Computed values

We ran r2SCAN+rVV10 on Rb2K2OCl2 (space group I4/mmm) and found that its n-type DOS effective mass is 0.46 mₑ, its effective density of states for electrons at T = 300 K is 7.9e+18 per cm³, its splitting between the lowest and second-lowest conduction bands is 1.48 eV, its hole mass is 1.8 mₑ, its hole DOS mass m_dh is 6.2 mₑ and its VB effective density of states at 300 K is 3.9e+20 per cm³.
We ran r2SCAN meta-GGA on YSn₂ intermetallic (space group I4₁/amd) and found that its density ρ is 6.322 g/cm^3, its mean nearest-neighbor separation is 3.017 Å, its lattice parameter along the a axis is 4.179 Å, its length of lattice vector c is 19.63 Å and its mean bond length between the Sn site and its 3 nearest neighbours is 2.894 Å.
When MgInAlSe4 (space group I-4) is calculated with WC, the calculated bandgap energy is 1.74 eV.
We ran DFT (PBEsol) on MnCo₄InGa₂ intermetallic (space group Pmmm) and found that its density of states within about 0.2 eV of the Fermi energy is 0.622 states/eV per atom, its spin polarization P close to the Fermi level is 41.37 %, its G_H is 67.05 GPa, its Young's modulus (Voigt–Reuss–Hill average) is 179.5 GPa, its highest spin moment of any atom is 2.779 μ_B and its polycrystalline Poisson's ratio ν (Hill average) is 0.339.
We ran r2SCAN+rVV10 on C12H8O4 (space group P-1) and found that its hole effective mass along a is 2.5 mₑ and its hole effective mass at 3° from the b axis is 43 mₑ.
When HfSn on an AlGaAs₂(110) substrate is calculated with r2SCAN meta-GGA, the interfacial energy per unit area (γ_int) is 0.36 J/m².
We ran r2SCAN meta-GGA on Nb₂Fe₃Ge (niobium iron germanide) (space group R3̄m) and found that its magnetic moment per atom is 0.00 Bohr magnetons per atom.
When the point defect Zr_Ru in Ru (1/36 substitution) is calculated with r2SCAN meta-GGA, the density of states within about 0.4 eV of the Fermi energy is 0.809 states/eV per atom.
When Ti₄NbN₂ (titanium niobium nitride) (space group R3̄m) is calculated with r2SCAN meta-GGA, the plasma frequency is 3.18 eV, the Fermi-surface rms average of v_F is 3.13 ×10⁵ m/s, the product of resistivity and mean free path is 17.2 ×10⁻¹⁶ Ω m², the smallest principal plasma frequency is 1.77 eV, the maximum Drude plasma frequency is 3.68 eV and the ρ × λ (best axis) is 13.3 ×10⁻¹⁶ Ω m².
We ran r2SCAN meta-GGA on Th₃Ga₄ intermetallic (space group Immm) and found that its average volume per atom is 24.4 A^3/atom.
When Ti₂SSeTe₂ (space group C2) (lattice parameters set to Sn₂SSeTe₂ values) is calculated with HSE06 hybrid DFT, the calculated minimum vertical band gap is 0.744 eV.
When Sr₂Bi₂CuO₆ (strontium bismuth copper oxide) (space group Cccm) is calculated with HSE06 hybrid DFT, the largest magnitude of the magnetisation integrated over one Cu-centred atomic sphere is 0.61 μ_B.
We ran DFT-LDA on Zr₃NbCN₃ (space group P4/mmm) and found that its density of states within about 0.2 eV of the Fermi energy is 0.360 states/eV per atom.
When the (101) surface of BaMg2Si2 (space group I4/mmm) (ending in Ba over Mg and, on the other side, ending in Mg over Si) is calculated with r2SCAN meta-GGA, the averaged surface energy E_surf is 0.98 J/m² and the mean tensile surface stress τ (in-plane average) is 0.9 N/m.
When Ca₃La₄O₉ (calcium lanthanum oxide) (space group R3) is calculated with r2SCAN meta-GGA, the m_h (∥ ab) is 3.2 mₑ and the m_h* along c is 6.1 mₑ.
When Sr₂ZnAl₇ intermetallic (space group P4̄m2) is calculated with r2SCAN meta-GGA, the resistivity–mean free path product along the worst axis is 90.6 ×10⁻¹⁶ Ω m².